Computed values

Calculations on ZrMoN (P4/nmm) with DFT-PBEsol yield a lowest optical phonon frequency at Γ (imaginary shown as negative) of 135.9 cm⁻¹. With DFT-PBEsol, we obtain for YSc$_2$In$_3$S$_6$ (yttrium scandium indium sulfide) (C2/m, no. 12) (with the lattice vectors of YSc$_2$In$_3$Se$_6$) a lowest optical phonon frequency at Γ (imaginary shown as negative) of -43.48 cm⁻¹. Calculations on CaSnN2O8 (C2/m) with MACE-MPA-0 (machine-learned potential) yield a lowest optical phonon frequency at Γ (imaginary shown as negative) of -71.28 cm⁻¹. With SevenNet-l3i5 (machine-learned potential), we obtain for ZrIrCoAl (F-43m) a lowest optical phonon frequency at Γ (imaginary shown as negative) of -46.98 cm⁻¹. Calculations on double perovskite La$_2$LiNbO$_6$ ([001]–[010] shear strain: +1.5%) with hybrid DFT (HSE06) yield a lowest optical phonon frequency at Γ (imaginary shown as negative) of 66.25 cm⁻¹. With SevenNet-l3i5 (machine-learned potential), we obtain for CaGa$_2$Bi$_2$O$_7$ (calcium gallium bismuth oxide) (R32, no. 155) a lowest optical phonon frequency at Γ (imaginary shown as negative) of -84.50 cm⁻¹. Calculations on BaMg2O3 (Immm) (at 4 GPa) with DFT-PBEsol yield a lowest optical phonon frequency at Γ (imaginary shown as negative) of 115.5 cm⁻¹, a mean high-frequency relative permittivity of 3.877 and a long-wavelength index of refraction (isotropic average) of 1.969. Calculations on Cd$_3$HgS$_2$Se$_2$ (R3m, no. 160) with DFT-PBEsol yield a lowest optical phonon frequency at Γ (imaginary shown as negative) of 23.74 cm⁻¹. Calculations on W2Co3Cu (R-3m) with DFT (r2SCAN) (remark: doubtful: the cells may be in different spin or electronic states, so their differences needn't come from the stated change) yield a lowest optical phonon frequency at Γ (imaginary shown as negative) of 112.3 cm⁻¹. With DFT-PBEsol, we obtain for Al$_6$As$_5$Sb (P-4m2, no. 115) (external pressure of 2 GPa) a lowest optical phonon frequency at Γ (imaginary shown as negative) of 51.25 cm⁻¹, an average lattice thermal conductivity at 300 K of 31.42 W/mK, a κ$_{lat}$ ⊥ c at 300 K of 35.61 W/mK, a phonon thermal conductivity along the c-axis at 300 K of 23.03 W/mK and an isotopically pure lattice thermal conductivity κ$_{pure}$ at 300 K, averaged over x, y and z of 31.60 W/mK. With DFT (r2SCAN), we obtain for B2 MnPd (Pm-3m) (+3.6% shear strain between [110] and [001]) (remark: not the ground state) a lowest optical phonon frequency at Γ (imaginary shown as negative) of 189.6 cm⁻¹. With MACE-MPA-0 (machine-learned potential), we obtain for K$_2$IrBr$_5$ (potassium iridium bromide) (P4/mmm, no. 123) a lowest optical phonon frequency at Γ (imaginary shown as negative) of -39.13 cm⁻¹.